r2SCAN+rVV10 gives Rb5GaAs2 [R-3m] an occupied As 4s band centre relative to EF of -10.87 eV, a number of electrons in occupied 4p states per As atom of 4.2 and an occupied As 4p band centre relative to EF of -2.69 eV.
r2SCAN+rVV10 gives ordered LaSe0.2S0.8 [Immm] an occupied S 3p band centre relative to EF of -4.64 eV.
r2SCAN meta-GGA gives Y6PdSe3S2 [C2/m] an occupied S 3p band centre relative to EF of -5.49 eV.
r2SCAN meta-GGA predicts that Ba2ZrVS6 [Fm-3m] has an occupied S 3p band centre relative to EF of -2.53 eV.